Computed values

## sodium protactinium uranium oxide (NaPa$_{2}$UO$_{8}$) [F222, orthorhombic]
r2SCAN shifted to the HSE06 gap results
refractive index extrapolated to infinite wavelength: 2.16
optical dielectric constant: 4.68
refractive index at 589 nm: 2.22
Δn (long-wavelength limit): 0.068
birefringence at a wavelength of 589 nm: 0.068
Abbe no.: 27

## NiScTeO$_{6}$ [P4$_{2}$nm, tetragonal]
r2SCAN+U shifted to the HSE06 gap results
refractive index extrapolated to infinite wavelength: 2.34
optical dielectric constant: 5.48
refractive index at 589 nm: 2.90
Δn (long-wavelength limit): 0.350
birefringence at a wavelength of 589 nm: 0.613
lowest photon energy with direct absorption coefficient α$_{dir}$ ≥ 1 μm⁻¹: 1.94 eV

## indium gallium sulfide (InGaS$_{3}$) [C2/m, monoclinic]
r2SCAN+rVV10 shifted to the HSE06 gap results
refractive index extrapolated to infinite wavelength: 2.49
optical dielectric constant: 6.20
refractive index at 589 nm: 2.69
Δn (long-wavelength limit): 0.199
birefringence at a wavelength of 589 nm: 0.241
lowest photon energy with direct absorption coefficient α$_{dir}$ ≥ 1 μm⁻¹: 2.46 eV

## C$_{15}$H$_{10}$Br$_{4}$N$_{2}$ [P$\bar{1}$, triclinic]
r2SCAN+rVV10 shifted to the HSE06 gap results
refractive index extrapolated to infinite wavelength: 1.87
optical dielectric constant: 3.51
refractive index at 589 nm: 1.94
Δn (long-wavelength limit): 0.204
birefringence at a wavelength of 589 nm: 0.231
Abbe no.: 17

## lithium manganese iron oxide (Li$_{6}$MnFe$_{2}$O$_{6}$) [C2/m, monoclinic]
r2SCAN+U shifted to the HSE06 gap results
refractive index extrapolated to infinite wavelength: 1.87
optical dielectric constant: 3.48
refractive index at 589 nm: 1.91
Δn (long-wavelength limit): 0.022
birefringence at a wavelength of 589 nm: 0.024
Abbe no.: 30

## calcium bismuth gallium oxide (CaBi$_{2}$GaO$_{6}$) [R3, rhombohedral]
r2SCAN shifted to the HSE06 gap results
refractive index extrapolated to infinite wavelength: 2.43
optical dielectric constant: 5.90
refractive index at 589 nm: 2.46
Δn (long-wavelength limit): 0.098
birefringence at a wavelength of 589 nm: 0.335
lowest photon energy with direct absorption coefficient α$_{dir}$ ≥ 1 μm⁻¹: 1.38 eV

## Cs$_{2}$NiGeBr$_{6}$ [Fm$\bar{3}$m, cubic]
r2SCAN+U+rVV10 shifted to the HSE06 gap results
refractive index extrapolated to infinite wavelength: 2.24
optical dielectric constant: 5.00
refractive index at 589 nm: 2.56
lowest photon energy with direct absorption coefficient α$_{dir}$ ≥ 1 μm⁻¹: 2.38 eV
calculated absorption onset energy minus bandgap: 0.18 eV
lowest photon energy with direct absorption coefficient α$_{dir}$ ≥ 10 μm⁻¹: 2.49 eV

## calcium iron chromium oxide (Ca$_{4}$Fe$_{3}$CrO$_{10}$) [P2$_{1}$/c, monoclinic]
r2SCAN+U shifted to the HSE06 gap results
refractive index extrapolated to infinite wavelength: 2.02
optical dielectric constant: 4.09
refractive index at 589 nm: 2.09
Δn (long-wavelength limit): 0.034
birefringence at a wavelength of 589 nm: 0.034
Abbe no.: 18

## intermetallic Li$_{2}$Ga$_{7}$ [Cm, monoclinic]
r2SCAN shifted to the HSE06 gap results
refractive index extrapolated to infinite wavelength: 4.90
optical dielectric constant: 24.0
refractive index at 589 nm: 5.84
Δn (long-wavelength limit): 0.223
birefringence at a wavelength of 589 nm: 0.394
lowest photon energy with direct absorption coefficient α$_{dir}$ ≥ 1 μm⁻¹: 0.92 eV

## C$_{20}$H$_{14}$CdO$_{10}$ [P$\bar{1}$, triclinic]
r2SCAN+rVV10 shifted to the HSE06 gap results
refractive index extrapolated to infinite wavelength: 1.86
optical dielectric constant: 3.47
refractive index at 589 nm: 1.95
Δn (long-wavelength limit): 0.593
birefringence at a wavelength of 589 nm: 0.737
Abbe no.: 11

## Rb2Ge3Br8 [C2/m]
r2SCAN+rVV10 shifted to the HSE06 gap results
refractive index extrapolated to infinite wavelength: 2.06
optical dielectric constant: 4.25
refractive index at 589 nm: 2.16
Δn (long-wavelength limit): 0.051
birefringence at a wavelength of 589 nm: 0.067
Abbe no.: 14

## TcF6 [Pnma]
r2SCAN+rVV10 shifted to the HSE06 gap results
refractive index extrapolated to infinite wavelength: 1.90
optical dielectric constant: 3.62
refractive index at 589 nm: 1.73
Δn (long-wavelength limit): 0.103
birefringence at a wavelength of 589 nm: 0.244
lowest photon energy with direct absorption coefficient α$_{dir}$ ≥ 1 μm⁻¹: 1.83 eV